First-principles data

Crystal  Space group  Theory  Result
olivine-type beryllium aluminate  -  r2SCAN+rVV10  total spin moment per formula unit 0.00 μB
MnFeGe  P-3m1  r²SCAN  magnetic moment 1.67 μB per formula unit
Fe1 Ni1  P-6m2, #187  GGA-PBEsol  net magnetic moment per formula unit 3.13 μB
CuMgO2  P4/mmm  r2SCAN+rVV10  magnetic moment 0.00 μB per formula unit